Co3Ti(PO4)4 [Pm] was studied in r²SCAN+U, where its electron density of states mass equals 10 m_e, its effective density of conduction states at 300 K equals 8.5e+20 per cm³, its distance to the next conduction band of its spin equals 0.00 eV, its hole mass equals 18 m_e, its hole density of states mass equals 8.5 m_e and its effective density of valence states at 300 K equals 6.2e+20 per cm³.
Within r²SCAN+rVV10, C9H9BrO [P21/c] is found to have an electron density of states mass of 8.8 m_e, an effective density of conduction states at 300 K of 6.5e+20 per cm³, a distance to the next conduction band of 0.00 eV, a hole mass of 3.5 m_e, a hole density of states mass of 6.6 m_e and an effective density of valence states at 300 K of 4.3e+20 per cm³.
Ag3UI2F6 [C2/m] was studied in r²SCAN+U, where its electron density of states mass equals 43 m_e, its effective density of conduction states at 300 K equals 7.1e+21 per cm³, its distance to the next conduction band of its spin equals 0.00 eV, its distance to the conduction bottom of the other spin equals 0.06 eV, its hole mass equals 1.3 m_e and its hole density of states mass equals 2.0 m_e.
Within r²SCAN+rVV10, CCl2F2 [Fdd2] is found to have an electron density of states mass of 4.8 m_e, an effective density of conduction states at 300 K of 2.6e+20 per cm³, a distance to the next conduction band of 0.03 eV, a hole mass of 11 m_e, a hole density of states mass of 21 m_e and an effective density of valence states at 300 K of 2.4e+21 per cm³.
LaCeAl2O6 [P4/mmm] was studied in r²SCAN+U, where its electron density of states mass equals 18 m_e, its effective density of conduction states at 300 K equals 1.9e+21 per cm³, its distance to the next conduction band of its spin equals 0.00 eV, its distance to the conduction bottom of the other spin equals 0.21 eV, its hole mass equals 34 m_e and its hole density of states mass equals 11 m_e.
stillwellite (CeSiBO5) [P31] was studied in r²SCAN+U, where its electron density of states mass equals 13 m_e, its effective density of conduction states at 300 K equals 1.2e+21 per cm³, its distance to the next conduction band of its spin equals 0.00 eV, its distance to the conduction bottom of the other spin equals 0.88 eV, its hole density of states mass equals 39 m_e and its effective density of valence states at 300 K equals 6.1e+21 per cm³.
Within r²SCAN+rVV10, Sr6SeS5 [C2/m] is found to have an electron density of states mass of 1.0 m_e, an effective density of conduction states at 300 K of 2.6e+19 per cm³, a distance to the next conduction band of 0.63 eV, a hole mass of 0.93 m_e, a hole density of states mass of 1.8 m_e and an effective density of valence states at 300 K of 6.3e+19 per cm³.
Within r²SCAN+rVV10, K4(CO3)2·3H2O [C2/c] is found to have an electron density of states mass of 0.65 m_e, an effective density of conduction states at 300 K of 1.3e+19 per cm³, a distance to the next conduction band of 1.01 eV, a hole mass of 12 m_e, a hole density of states mass of 7.8 m_e and an effective density of valence states at 300 K of 5.5e+20 per cm³.
Within r2SCAN meta-GGA, Sr6FeN5 [P63/mcm] is found to have an electron density of states mass of 5.1 m_e, an effective density of conduction states at 300 K of 2.9e+20 per cm³, a distance to the next conduction band of its spin of 0.00 eV, a hole mass of 5.8 m_e, a hole density of states mass of 5.6 m_e and an effective density of valence states at 300 K of 3.3e+20 per cm³.
Within r2SCAN meta-GGA, Na2Bi(CO3)(PO4) [P21/m] is found to have an electron density of states mass of 2.1 m_e, an effective density of conduction states at 300 K of 7.6e+19 per cm³, a distance to the next conduction band of 0.27 eV, a hole mass of 1.3 m_e, a hole density of states mass of 5.2 m_e and an effective density of valence states at 300 K of 3e+20 per cm³.
Within r²SCAN+rVV10, Rb2BiScTe4 [P2/m] is found to have an electron density of states mass of 1.6 m_e, an effective density of conduction states at 300 K of 5.2e+19 per cm³, a distance to the next conduction band of 0.09 eV, a hole mass of 1.4 m_e, a hole density of states mass of 2.2 m_e and an effective density of valence states at 300 K of 8e+19 per cm³.
Within r²SCAN+U, FeHfSbO6 [P42nm] is found to have an electron density of states mass of 7.5 m_e, an effective density of conduction states at 300 K of 5.2e+20 per cm³, a distance to the next conduction band of its spin of 0.11 eV, a hole mass of 1.9 m_e, a hole density of states mass of 1.8 m_e and an effective density of valence states at 300 K of 6.3e+19 per cm³.